DFT results

The point defect Va_O in 3R-CuGaO2 was studied in hybrid DFT (HSE06) (remark: further charges may be stable), where its (+2/+1) thermodynamic transition level above the valence band edge equals 0.22 eV, its (+2/+1) thermodynamic transition level below the conduction band edge equals 2.23 eV, its (+1/0) thermodynamic transition level above the valence band edge equals 0.64 eV and its (+1/0) thermodynamic transition level below the conduction band edge equals 1.81 eV.

ErCu3O2(SeO3)2Cl (Pmmn) was studied in DFT (r2SCAN), where its Er a-axis RMS displacement at 298 K equals 0.076 Å, its root-mean-square displacement of erbium atoms along b at 298 K equals 0.075 Å, its u_rms of Er along c at 298 K equals 0.078 Å, its Cu a-axis RMS displacement at 298 K equals 0.112 Å, its root-mean-square displacement of copper atoms along b at 298 K equals 0.106 Å and its u_rms of Cu along c at 298 K equals 0.087 Å.

CaZr4N6 (Cmcm) was studied in DFT (r2SCAN), where its EFG Vzz (Ca) equals 3.60 ×10²¹ V/m², its asymmetry parameter of the electric field gradient at Ca equals 0.02, its size of the Ca NMR quadrupolar coupling CQ equals 3.56 MHz and its highest Ca NQR frequency equals 0.762 MHz.

V3GaC (Cmcm) was studied in DFT (r2SCAN), where its modulus of rigidity (G) equals 93 GPa and its Young's modulus E equals 240 GPa.

Within hybrid DFT (HSE06), Cr2BrCl3 (Pm) is found to have a theoretical smallest valence-to-conduction band separation at the same k-point of 3.20 eV.

Re(10-10)/GaTe monolayer was studied in r2SCAN+rVV10 (remark: the sheet didn't stay whole), where its work of separation without relaxation equals 1.927 J/m², its sheet-to-surface distance equals 2.279 Å, its contact work function equals 4.867 eV and its vacuum level change (sheet-covered minus bare surface) equals -0.416 eV.

Ba2PdAl4Si3 (P-4m2) was studied in DFT (r2SCAN), where its size of the Pd NMR quadrupolar coupling CQ equals 113 MHz and its highest Pd NQR frequency equals 33.8 MHz.

GaIn2BAs4 (P3m1) was studied in DFT (r2SCAN), where its atomic volume equals 23.3 Å³/atom.

ZrTeSe2 (P21/m) was studied in r2SCAN+rVV10, where its theoretical band-gap energy (incl. SOC) equals 0.00 eV.

Within MS2, Tl2Cu2SnS4 (Ibam) is found to have a ΔEf of -0.28 eV per atom.

Within hybrid DFT (HSE06), C8H10Li4O13 (C2221) is found to have a theoretical bandgap energy of 6.31 eV.

Within r2SCAN+rVV10, zirconium titanium oxide glass (Zr0.7Ti0.3O2) (remark: a learned potential made the glass; this method failed its lab check; its conductivities tend to be low) is found to have an AF thermal conductivity at 300 K of 1.10 W/m-K and a Dth at 300 K of 0.424 mm²/s.

Within DFT (r2SCAN), V2Rh3 (Immm) is found to have an interband ε2 at 0.5 eV of 58, an interband ε2 at 0.75 eV of 43, an interband ε2 at 1 eV of 36, an interband ε2 at 1.25 eV of 43, an interband ε2 at 1.5 eV of 46 and an interband ε2 at 2 eV of 55.

Within DFT (r2SCAN), Pt8ZnAl2 (C2/m) is found to have a ΔEf of -0.58 eV per atom.

Within the bands' velocities (r2SCAN, with PBEsol's spin-orbit correction), V2MoRe (Fm-3m) (spin-orbit: if heavy) is found to have a plasma frequency (r2SCAN, with any SOC correction) of 6.75 eV.

Within DFT (r2SCAN), MnTi4N5 (I4/m) is found to have an average atomic basin volume of manganese from Bader analysis of 8.2 Å^3, an average atomic basin volume of titanium from Bader analysis of 7.6 Å^3 and an average atomic basin volume of nitrogen from Bader analysis of 11.3 Å^3.